Calculated properties

ZnZr3N4 in No. 139 by r2SCAN meta-GGA → resistivity ρ at 300 K 32.2 μΩ·cm
Rb6OSI2 in No. 225 by r²SCAN+rVV10 → average QTAIM atomic volume of Rb 31.8 Å^3, average QTAIM atomic volume of O 20.9 Å^3, average QTAIM atomic volume of S 43.9 Å^3, average QTAIM atomic volume of I 70.0 Å^3
cubic NbN(100) on an AuBr(001) substrate by r²SCAN+rVV10 → shortest nearest-neighbor distance across the interface 2.54 Å, interface dipole barrier -1.78 eV
MgHf4Ru5 in No. 123 by r2SCAN meta-GGA → 450 nm reflectance 47 %, 550 nm reflectance 46 %, 633 nm reflectance 51 %, 650 nm reflectance 51 %